First-principles data

Ba2GeP2 (P21/c), S on P's site, site 4e at 0.24 0.6 0.66 | hybrid DFT (HSE06) (remark: further charges may be stable) | trap level Et − Ev (1-/1+): 0.79 eV | trap depth Ec − Et (1-/1+): 0.15 eV
Zr₂Al₂O₇ glass, Zr_{Al}, site-averaged | DFT (r2SCAN) (remark: the same calculation in HSE06 failed its lab check; a learned potential made the glass) | trap level Et − Ev (0/1+): 3.59 eV | trap level Et − Ev (1-/0): 3.52 eV | trap level Et − Ev (1-/1+): 3.56 eV
bismuthinite (Bi₂S₃) (Pnma), S_{Bi}, Wyckoff position 4c at (0.01, 0.25, 0.17) | r2SCAN+rVV10 with HSE06 band edges | trap level Et − Ev (1-/1+): 0.95 eV | trap depth Ec − Et (1-/1+): 1.04 eV
monoclinic Y₂(CN₂)₃ (C2/m), O_{N}, lattice site 4i, frac. coords [0.01, 0, 0.24] | r2SCAN with HSE06 band edges | trap level Et − Ev (1-/1+): 2.91 eV | trap depth Ec − Et (1-/1+): 0.66 eV
orthorhombic BaCa₂ZnS₄ (Cmcm), v_{S}, at (0, 0, 0), Wyckoff 4a | hybrid DFT (HSE06) (remark: further charges may be stable; The perfect crystal gains by a distortion that a defect or a carrier set off in another calculation, so it is probably unstable at 0 K, and these numbers are for the undistorted form) | trap level Et − Ev (1+/2+): 2.22 eV | trap depth Ec − Et (1+/2+): 0.82 eV
β-Ga2O3 (C2/m), Ca on Ga's site | DFT (r2SCAN) | trap level Et − Ev (0/1+): -0.67 eV | trap level Et − Ev (1-/0): 0.20 eV
SrCa2BiN (P4/mmm), Li on Ca's site | hybrid DFT (HSE06) | trap level Et − Ev (1-/0): 0.00 eV | trap depth Ec − Et (1-/0): 0.83 eV
monoclinic Cd₃Se₂S (Cc), Dy_{Cd}, at (0, 0.08, 0), Wyckoff 4a | hybrid DFT (HSE06) (remark: 4f levels left out) | trap level Et − Ev (0/1+): 1.67 eV | trap depth Ec − Et (0/1+): 0.02 eV
monoclinic AgZnInTe₃ (Cm), N_{Te}, at (0.17, 0, 0.94), Wyckoff 2a | r2SCAN+rVV10 with HSE06 band edges | trap level Et − Ev (1-/0): 0.03 eV | trap depth Ec − Et (1-/0): 0.99 eV
monoclinic InGaZnO₄ (P2/m), Fᵢ-Al_{Ga}, ordered mixed crystal | DFT (r2SCAN) (remark: Al_Ga–F_i(+1) can rearrange into a lower defect; Al_Ga–F_i can rearrange into a lower defect) | trap level Et − Ev (1+/2+): -0.44 eV | trap level Et − Ev (0/1+): -0.16 eV
monoclinic AgMg₂InSe₄ (Cm), v_{Mg}, at (0.23, 0, 0.58), Wyckoff 2a | hybrid DFT (HSE06) | trap level Et − Ev (1-/0): 0.54 eV | trap depth Ec − Et (1-/0): 0.62 eV | trap level Et − Ev (2-/1-): 0.79 eV | trap depth Ec − Et (2-/1-): 0.37 eV
corundum-type Mg₄Ta₂O₉ (P3̄c1), Cl_{O}, at (x, y, z) = (0.03, 0.35, 0.92), Wyckoff 12g | hybrid DFT (HSE06) | trap level Et − Ev (0/1+): 5.00 eV | trap depth Ec − Et (0/1+): 1.05 eV | trap level Et − Ev (1-/0): 5.31 eV | trap depth Ec − Et (1-/0): 0.73 eV
rock-salt SrS (Fm-3m), P on S's site | DD-RSH-CAM (remark: further charges may be stable) | trap level Et − Ev (1+/3+): 1.10 eV | trap depth Ec − Et (1+/3+): 3.18 eV | trap level Et − Ev (0/1+): 1.12 eV | trap depth Ec − Et (0/1+): 3.15 eV | trap level Et − Ev (1-/0): 2.17 eV | trap depth Ec − Et (1-/0): 2.11 eV
orthorhombic BaTb₂S₄ (Pnma), K_{Ba} | r2SCAN+rVV10 with HSE06 band edges (remark: further charges may be stable; 4f levels left out) | trap level Et − Ev (1-/1+): 0.21 eV | trap depth Ec − Et (1-/1+): 2.37 eV
alpha-Al₂O₃ (R3̄c), Hᵢ-C_{Al} | DFT (r2SCAN) (remark: C_Al–H_i(-4) can rearrange into a lower defect; some electrons of C_Al–H_i(-4) may be the host's own; C_Al–H_i(-4) may not be converged; the host may rearrange around C_Al–H_i(-3)) | trap level Et − Ev (4-/3-): 6.72 eV
β-Si₃N₄, C_{Si}-C_{Si} | hybrid DFT (HSE06) | trap level Et − Ev (0/1+): 1.32 eV | trap depth Ec − Et (0/1+): 4.46 eV | trap level Et − Ev (2-/0): 3.20 eV | trap depth Ec − Et (2-/0): 2.58 eV